We ran DFT-r2SCAN on NdCoAl<sub>4</sub> in #51 and found that its color coordinate L* is 78, its a* is 2, its b* is 1 and its CIELAB chroma C* is 2.
When BaZn<sub>4</sub>Ga<sub>2</sub> in #65 is calculated with DFT-r2SCAN, the color coordinate L* is 84, the a* is 1, the b* is -3 and the CIELAB chroma C* is 3.
We ran DFT-r2SCAN on Zr<sub>3</sub>In in #139 and found that its color coordinate L* is 80, its a* is -5, its b* is 5 and its CIELAB chroma C* is 7.
When CoRh<sub>2</sub>Ga<sub>8</sub> in #12 is calculated with DFT-r2SCAN, the color coordinate L* is 76, the a* is 0.00, the b* is -1 and the CIELAB chroma C* is 1.
We ran DFT-r2SCAN on La<sub>2</sub>Pd<sub>3</sub>GaAl<sub>4</sub> in #115 and found that its color coordinate L* is 80, its a* is -1, its b* is 5 and its CIELAB chroma C* is 5.
We ran DFT-r2SCAN on Zr<sub>6</sub>AgSb<sub>2</sub> in #189 and found that its color coordinate L* is 78, its a* is -2, its b* is 5 and its CIELAB chroma C* is 5.
We ran DFT-r2SCAN on Hf<sub>3</sub>CuZn<sub>12</sub> in #123 and found that its color coordinate L* is 80, its a* is 5, its b* is 6 and its CIELAB chroma C* is 8.
We ran DFT-r2SCAN on Ba<sub>2</sub>Pd<sub>2</sub>Ga in #15 and found that its color coordinate L* is 77, its a* is 3, its b* is 7 and its CIELAB chroma C* is 7.
When Na<sub>2</sub>CdSn in #194 is calculated with DFT-r2SCAN, the color coordinate L* is 78, the a* is -5, the b* is -4 and the CIELAB chroma C* is 6.
When wurtzite HgSe is calculated with r2SCAN+rVV10, the color coordinate L* is 62, the a* is 0.00, the b* is -1 and the CIELAB chroma C* is 1.
When Sc<sub>4</sub>Ir<sub>3</sub>Zn in #166 is calculated with DFT-r2SCAN, the color coordinate L* is 76, the a* is 2, the b* is 19 and the CIELAB chroma C* is 19.
When La3Pt2Au3 in Cmcm is calculated with DFT-r2SCAN, the color coordinate L* is 71, the a* is 4, the b* is -1 and the CIELAB chroma C* is 4.
We ran r2SCAN+rVV10 on NbTeSe<sub>4</sub> in #15 and found that its color coordinate L* is 73, its a* is 0.00, its b* is 4 and its CIELAB chroma C* is 4.
When Zr2TiAuC in P4/mmm is calculated with DFT-r2SCAN, the color coordinate L* is 75, the a* is -2, the b* is -1 and the CIELAB chroma C* is 2.
We ran DFT-r2SCAN on Rh2GaAl in Pmma and found that its color coordinate L* is 71, its a* is 1, its b* is -2 and its CIELAB chroma C* is 2.
When Sr<sub>2</sub>Ni<sub>2</sub>Ir in #15 is calculated with DFT-r2SCAN, the color coordinate L* is 74, the a* is 2, the b* is 0.00 and the CIELAB chroma C* is 2.
We ran DFT-r2SCAN on Y3ScRh8 in R3m and found that its color coordinate L* is 85, its a* is 5, its b* is -2 and its CIELAB chroma C* is 5.
When Ca<sub>2</sub>LaYSe<sub>4</sub> in #10 is calculated with r2SCAN+rVV10, the color coordinate L* is 38, the a* is 8, the b* is -1 and the CIELAB chroma C* is 8.
When V<sub>6</sub>RuGa in #200 is calculated with DFT-r2SCAN, the color coordinate L* is 83, the a* is 0.00, the b* is 3 and the CIELAB chroma C* is 3.
We ran DFT-r2SCAN on CrRh<sub>2</sub>Zn in #123 and found that its color coordinate L* is 83, its a* is -1, its b* is 5 and its CIELAB chroma C* is 5.
When Pd<sub>3</sub>Pt in #65 is calculated with DFT-r2SCAN, the color coordinate L* is 88, the a* is 1, the b* is 3 and the CIELAB chroma C* is 3.
When Ni<sub>3</sub>Sn in #59 is calculated with DFT-r2SCAN, the color coordinate L* is 80, the a* is -1, the b* is 11 and the CIELAB chroma C* is 11.
We ran DFT-r2SCAN on Sr<sub>3</sub>Si<sub>5</sub> in #189 and found that its color coordinate L* is 70, its a* is -1, its b* is -6 and its CIELAB chroma C* is 6.
When Ti<sub>2</sub>CrPd in #123 is calculated with DFT-r2SCAN, the color coordinate L* is 77, the a* is 2, the b* is -1 and the CIELAB chroma C* is 3.
We ran DFT-r2SCAN on Ti2MoC2 in C2/m and found that its color coordinate L* is 74, its a* is 3, its b* is 3 and its CIELAB chroma C* is 4.
We ran DFT-r2SCAN on LaNi<sub>3</sub>Pt<sub>2</sub> in #65 and found that its color coordinate L* is 82, its a* is 1, its b* is 2 and its CIELAB chroma C* is 3.
We ran DFT-r2SCAN on ordered MnCo<sub>2</sub>Ga<sub>0.5</sub>Al<sub>0.5</sub> in #123 and found that its color coordinate L* is 75, its a* is 1, its b* is -7 and its CIELAB chroma C* is 7.
When BaAg2 in P6/mmm is calculated with DFT-r2SCAN, the color coordinate L* is 81, the a* is -3, the b* is 6 and the CIELAB chroma C* is 6.
When Rh<sub>2</sub>MnGe in #123 is calculated with DFT-r2SCAN, the color coordinate L* is 73, the a* is 2, the b* is -3 and the CIELAB chroma C* is 3.
We ran DFT-r2SCAN on Na<sub>2</sub>MgPdH<sub>6</sub> in #123 and found that its color coordinate L* is 80, its a* is -11, its b* is 36 and its CIELAB chroma C* is 37.
We ran DFT-r2SCAN on La2Ag3Au in Pmm2 and found that its color coordinate L* is 81, its a* is 0.00, its b* is 7 and its CIELAB chroma C* is 7.
When La<sub>3</sub>PdAu<sub>2</sub>Hg<sub>2</sub>In in #38 is calculated with DFT-r2SCAN, the color coordinate L* is 79, the a* is 2, the b* is 8 and the CIELAB chroma C* is 9.